{"formula": "NdEr3S6", "sg": "P21/m", "case": "Tb on the Nd site, defect formation energy minimized over growth conditions", "xc": "r²SCAN with HSE06 band edges", "formation energy with Fermi level at valence band top (charge +2) [eV]": 0.04, "formation energy with Fermi level at valence band top (charge +1) [eV]": 0.37, "formation energy with Fermi level at valence band top (charge 0) [eV]": 0.05}
{"formula": "ScSb3Te6", "sg": "R-3m", "case": "Zr on the Sc site, defect formation energy minimized over growth conditions", "xc": "r²SCAN+rVV10 with HSE06 band edges", "remark": "further charges may be stable", "formation energy with Fermi level at valence band top (charge +1) [eV]": 0.04, "formation energy with Fermi level at valence band top (charge 0) [eV]": 0.95}
{"formula": "ScAsS3", "sg": "Pnma", "case": "Se on the As site, defect formation energy minimized over growth conditions", "xc": "r²SCAN+rVV10 with HSE06 band edges", "formation energy with Fermi level at valence band top (charge +1) [eV]": 0.36, "formation energy with Fermi level at valence band top (charge 0) [eV]": 0.95, "formation energy with Fermi level at valence band top (charge -1) [eV]": 1.98}
{"formula": "Ca2Hf7O16", "sg": "R-3", "case": "missing Ca atom, defect formation energy minimized over growth conditions", "xc": "r²SCAN with HSE06 band edges", "formation energy with Fermi level at valence band top (charge +4) [eV]": 2.62, "formation energy with Fermi level at valence band top (charge +2) [eV]": 2.33, "formation energy with Fermi level at valence band top (charge +1) [eV]": 2.88, "formation energy with Fermi level at valence band top (charge -1) [eV]": 4.92, "formation energy with Fermi level at valence band top (charge -2) [eV]": 6.20}